Formula & Space group & System & Functional & Remark & Result \\
\hline
AgCuAl & P3m1 & at 6 GPa & MS2 & - & near-Fermi-level density of states (DOS, window half-width ≈ 0.2 eV) 0.294 states/eV per atom; average band velocity magnitude at E$_F$ 9.261 10⁵ m/s \\
OsSi & Pm$\bar{3}$m & - & r2SCAN meta-GGA & doubtful & near-Fermi-level density of states (DOS, window half-width ≈ 0.2 eV) 0.128 states/eV per atom \\